CdClO2Sb in P21/m, no. 11 / r²SCAN with spin–orbit coupling / bandgap (r2SCAN, SOC included) 2.87 eV
La2PdO2 in I4/mmm / r²SCAN with spin–orbit coupling / bandgap (r2SCAN, SOC included) 0.50 eV
ordered Mg0.2Hg0.8S in I-4m2, no. 119 / r²SCAN with spin–orbit coupling / bandgap (r2SCAN, SOC included) 0.35 eV
Ag3Ga3Se8Si in P-4, no. 81 / r²SCAN with spin–orbit coupling / bandgap (r2SCAN, SOC included) 1.48 eV
BaNa2OTe in P4/mmm, no. 123 / r²SCAN with spin–orbit coupling / bandgap (r2SCAN, SOC included) 1.70 eV
BaF2INa in P4mm, no. 99 / r²SCAN with spin–orbit coupling / bandgap (r2SCAN, SOC included) 4.73 eV
Cl9Cs3Ge2Sr in P-3m1, no. 164 / r²SCAN with spin–orbit coupling / bandgap (r2SCAN, SOC included) 2.73 eV
C7H13InO2 in P-1, no. 2 / r²SCAN with spin–orbit coupling / bandgap (r2SCAN, SOC included) 3.08 eV
Ba2GeS5 in Cm, no. 8 / r²SCAN with spin–orbit coupling / bandgap (r2SCAN, SOC included) 1.81 eV
HLuS in P-6m2, no. 187 / r²SCAN with spin–orbit coupling / bandgap (r2SCAN, SOC included) 1.91 eV
CsI3Rb2 in P-3m1, no. 164 / r²SCAN with spin–orbit coupling / bandgap (r2SCAN, SOC included) 4.22 eV
InVO4 in Pnc2 / r²SCAN with spin–orbit coupling / bandgap (r2SCAN, SOC included) 2.57 eV